Compound; Space group; System; Theory; Mean lattice thermal conductivity at 300 K by the Boltzmann equation in r2SCAN [W/(m K)]; Lattice thermal conductivity in r2SCAN at 300 K in the worst direction [W/(m K)]; Ratio of the lattice thermal conductivity in r2SCAN at 300 K in the best direction to that in the worst; Mean width of the phonons, as a share of their frequency, in r2SCAN at 300 K [%]; Share of the lattice thermal conductivity that is tunnelling between modes at 300 K by the Boltzmann equation in r2SCAN [%]
Si₃BAs₅; C2/m; temperature: 300; Boltzmann equation in r²SCAN; 19.61; 4.45; 9.6; 0.4; 0.00